aluminium arsenate (AlAsO$_{4}$) (space group P3$_{1}$21); r2SCAN meta-GGA; powder SHG coefficient 0.56 pm/V; largest nonlinear optical coefficient d with fundamental and second harmonic polarised in the same direction 0.82 pm/V; Miller's delta 0.148 pm/V
calcium ferrite-type magnesium aluminum oxide; r2SCAN meta-GGA; root-mean-square displacement of magnesium atoms along a at 298 K 0.083 angstrom; u$_{rms}$(Mg) along b at 298 K 0.073 angstrom; rms displacement of Mg along c at 298 K 0.081 angstrom; root-mean-square displacement of aluminum atoms along a at 298 K 0.059 angstrom; u$_{rms}$(Al) along b at 298 K 0.053 angstrom; rms displacement of Al along c at 298 K 0.053 angstrom
FeCrO4F (space group C2/c); r2SCAN+U; electron effective mass m* 3.10 mₑ
SrAl$_{2}$P$_{2}$ (space group P6$_{3}$/mmc); HSE06 hybrid DFT; computed band gap E$_{g}$ 0.7 eV
B$_{3}$PAsSb (space group P3m1); PBEsol on HSE06 bands + SOC; hole mobility perpendicular to the c axis at 300 K 2925 cm² V⁻¹ s⁻¹; hole mobility parallel to c at T = 300 K 767.1 cm² V⁻¹ s⁻¹; hole mobility parallel to the applied stress at 300 K 767.1 cm² V⁻¹ s⁻¹; mean transverse hole mobility μ$_{h}$ (⊥ loading axis, T = 300 K) 2925 cm² V⁻¹ s⁻¹
tetradymite-type Bi$_{2}$TeSe$_{2}$, electrons in the conduction band; r2SCAN + SOC (remark: The undoped crystal's own electrons and holes change the coefficient by 10 μV/K or more up to 10¹⁸ per cm³ at 300 K, up to 10¹⁹ at 600 K and up to 10²⁰ at 900 K, and the second set's often at heavier doping and lower temperature too. Those values hang on the gap, and on giving electrons and holes the same relaxation time. r2SCAN usually makes a gap too narrow. HSE06 gives these bands a gap of 0.19 eV); Seebeck coefficient at 900 K and a carrier concentration of 1e+20 cm⁻³ -117 μV/K
bismuth oxysulfide (Bi$_{2}$O$_{2}$S) (space group Pnnm); r2SCAN+rVV10; V/N 18 Å3/atom
HfNbN (space group P4/nmm); r2SCAN meta-GGA; reflectance at a wavelength of 450 nm 32 %; reflectance at a wavelength of 550 nm 49 %; reflectance at a wavelength of 633 nm 63 %; reflectance at a wavelength of 650 nm 64 %
CsMgTlF$_{4}$ (space group I4mm); HSE06 hybrid DFT; electron effective mass m* 0.63 mₑ
Co4Si (space group I4/m); r2SCAN meta-GGA; d ln μ/d ln V of the magnetic moment μ 0.74; bulk modulus B 179 GPa
KCdInBr6 (space group P-31c); r2SCAN+rVV10; enthalpy of formation -1.2 eV per atom
Mg$_{5}$TeSe$_{4}$ (space group P3m1); r2SCAN+rVV10; energy above the ground-state hull 31 meV per atom; atomisation energy per atom 3.59 eV per atom; crystallographic density D$_{x}$ 3.42 g/cc; spin-orbit-corrected formation energy per atom -1.351 eV per atom
Ir2VIn (space group P4/mmm); r2SCAN meta-GGA (remark: With all its spins parallel, the crystal lies 2.3 meV per spin above this order in r2SCAN, which is far more than in the model. So its spins don't follow the model, and none of these values can be relied on); mean local plus induced spin moment per V atom 0.79 μB
HgCdTeSe (space group P4/mmm); r2SCAN meta-GGA; D(E) averaged from about 0.2 eV below to about 0.2 eV above E$_{F}$ 0.334 states/eV per atom; average v$_{F}$ 6.523 10⁵ m/s
Ti6N (space group P-31c); r2SCAN meta-GGA; net magnetic moment μ 0.0 μB/atom
Ac$_{2}$Fe$_{2}$Ge$_{2}$C (space group C2/m); r2SCAN meta-GGA; DOS at the Fermi level (SOC included) 0.12 per eV per atom